{"compound": "BaCd₂Sb₂", "space_group": "P-3m1, No. 164", "method": "DFT (PBEsol)", "average volume per atom [A^3/atom]": 31.5}
{"compound": "AgTe3I", "space_group": "Pmna", "method": "HSE06 hybrid DFT", "computed minimum direct band gap [eV]": 1.55}
{"compound": "MgPt₂Si", "space_group": "P-6m2, No. 187", "method": "r2SCAN meta-GGA", "average volume per atom [A^3/atom]": 16.8}
{"compound": "LiCr2F6", "space_group": "C2/c", "method": "r2SCAN meta-GGA", "density [g cm⁻³]": 3.77, "energy above the lowest-energy combination of other phases [meV per atom]": 16, "cohesion energy [eV/atom]": 4.53}